DFT results

Task: estimate the HSE06 result for Fe2Sr2NaN3 (Cc).
Answer: magnetic moment per formula unit 0.00 μB

Task: estimate the PBE result for FeAs (Fm-3m) (remark: not the ground state).
Answer: magnetic moment per formula unit 2.16 μB

Task: estimate the r2SCAN result for PtEuSi (Pnma).
Answer: magnetic moment per formula unit 0.00 μB

Task: estimate the PBEsol result for Ga2FeTe4 (P-42m) (remark: not the ground state).
Answer: magnetic moment per formula unit 3.87 μB

Q: What does rev-vdW-DF2+U+SOC give for Pd4AuDy (F-43m) (remark: another spin order may be lower)?
A: The magnetic moment per formula unit is 4.95 μB.

Task: estimate the r²SCAN+U+rVV10 result for VOBr (Pmmn).
Answer: magnetic moment per formula unit 0.00 μB

Q: What does r2SCAN give for Zr5Si3B (P6_3/mcm)?
A: The magnetic moment per formula unit is 0.00 μB.

Task: estimate the r2SCAN result for In3Zr2Sc3 (P6_3/mcm).
Answer: magnetic moment per formula unit 0.00 μB

Q: What does r2SCAN give for LuCsBr3 (P6_3/mmc)?
A: The magnetic moment per formula unit is 0.00 μB.

Task: estimate the PBEsol result for VCaAsBr (Pmm2) (remark: another spin order may be lower).
Answer: magnetic moment per formula unit 3.0 μB

Task: estimate the r²SCAN+rVV10 result for RbTaCl6 (F-43m).
Answer: magnetic moment per formula unit 0.00 μB

Task: estimate the r2SCAN result for Pd2OCl2 (I4_1/amd).
Answer: magnetic moment per formula unit 0.00 μB